Compound  Space group  System  Theory  Remark  Result  experiment
Cu1 Nb1 Ni6  P-6m2  -  DFT (r2SCAN)  -  Nb 4d partial density of states at the Fermi level per eV per Nb atom 0.22; Ni 3d partial density of states at the Fermi level per eV per Ni atom 0.69; Cu 3d partial density of states at the Fermi level per eV per Cu atom 0.19  -
Ag1 Au3 Ca2 Ge4  P-4m2  -  DFT (r2SCAN)  -  D(EF) with spin-orbit interaction 0.34 per eV per atom  -
Cl7 K3 V2  I4/mmm  -  hybrid DFT (HSE06)  -  computed bandgap energy 4.0 eV  -
SrCa3Ni8  R3m  -  DFT (r2SCAN)  -  total magnetic moment per atom 0.1 μB/atom  -
N1 Ni1 Sc3  Cmcm  -  DFT (r2SCAN)  -  magnetic moment on the nickel atom 0.05 μB  -
Pt6 Sb1 V1  P4/mmm  -  DFT (r2SCAN)  -  average interband dielectric loss factor ε″ over the 800–2500 nm band 39  -
Fe3 Na4 O12 Os1  P-1  -  r2SCAN+U  -  modulus of elasticity in shear 63 GPa; Young's modulus of elasticity 162 GPa  -
As1 Bi1 O3  P21/c  -  r2SCAN+D4  with spin-orbit coupling  ΔE vs. competing phases 34 meV atom⁻¹  -
Al1 Mg3 Sr2  R-3m  -  DFT (r2SCAN)  metallic, and in good metals electrons carry most of the heat  bulk/shear modulus ratio 1.46; longitudinal sound velocity 4.81 km/s; transverse wave speed cT 2.88 km/s; average sound speed v_avg 3.18 km/s; Debye temperature 308 K; minimal lattice thermal conductivity (k_min) 0.62 W m-1 K-1  -
Nb1 Ta1 V5  P-1  -  r2SCAN+SOC  -  computed bandgap energy 0.0 eV  -
Cl3 Li1 Rb1 Tl1  P21/m  -  r2SCAN+rVV10  -  occupied Cl 3p band centre relative to the VBM -1.72 eV  -
Cl  Cmce  -  r2SCAN+rVV10  -  distance to the convex hull 0.0 meV atom⁻¹; E_coh 1.52 eV/atom; mass density 2.30 g/cm³  cohesive energy 1.4 eV per atom (solid, at melting point), density 2030 kg/m³ (orthorhombic)
Li1 Mo4 Ni3 O16  P2  -  DFT (r2SCAN)  -  mass density 5.45 g/cm³; ΔE vs. competing phases 26 meV atom⁻¹; E_coh 5.35 eV/atom  -
Ga1 Hf1 Ru2  P4/mmm  -  DFT (r2SCAN)  -  Ru-site Vzz -5.73 ×10²¹ V/m²; electric field gradient asymmetry η at the ruthenium nucleus 0.52; Ru quadrupolar coupling magnitude 63.7 MHz; maximum ruthenium nuclear quadrupole resonance (NQR) frequency 18.2 MHz; Hf-site Vzz -2.26 ×10²¹ V/m²; electric field gradient asymmetry η at the hafnium nucleus 0.00  -
Ba2 Mg5 Zn4  C2/m  -  DFT (r2SCAN)  -  interband ε2 at 3 eV 7.4; interband ε2 at 5 eV 2.6  -
Fe2SeS  P4mm  at 600 K  r2SCAN+rVV10  -  median group velocity vg of the heat carriers in the direction of maximum thermal conductivity 1.9 km/s; median lifetime of the phonons responsible for heat conduction along the easiest heat-flow direction 5.8 ps  -